Computed values

* Sr2Pd4InAs3 (space group P-4m2): r²SCAN unit cell volume (Z = 1) 205.9 Å³
* Cu2CdSiSe2S2 (space group C2): r²SCAN+rVV10 unit cell volume 326.1 Å³, number of atoms in the cell 16, volume per atom 20.38 Å³
* Zn2TiMoN4 (space group Pc): r²SCAN unit-cell volume (Z = 2) 197.0 Å³
* WReO6 (space group P4/mmm): PET-OMat-S (machine-learned potential) conventional cell volume (8 atoms) 112.1 Å³
* methane (space group I-43m): r²SCAN+D4 unit-cell volume 94.00 Å³, number of formula units Z 2
* Pd3Hg2 (space group I4/mmm): r²SCAN+rVV10 conventional cell volume 166.7 Å³, number of atoms in the cell 10, volume per atom 16.67 Å³
* MgMoAs2 (space group P6_3/mmc): r²SCAN unit cell volume 144.2 Å³, number of atoms in the cell 8, volume per atom 18.03 Å³
* TlPS3 (space group Immm): r²SCAN volume of the conventional unit cell 509.8 Å³, number of formula units Z 4
* In2Ga5Sb4As3 (space group Cm): r²SCAN unit cell volume 777.8 Å³, number of formula units Z 2, volume per atom 27.78 Å³
* Pb4GeS2Se3 (space group R-3m): AM05+U conventional cell volume (hexagonal axes, 30 atoms) 780.1 Å³
* BaCu2O3 (space group Cmmm): HSE12 cell volume (12 atoms) 178.6 Å³, volume per atom 14.88 Å³
* WMoSeTe3 (space group P3m1): rev-vdW-DF2 volume of the conventional unit cell (6 atoms) 145.7 Å³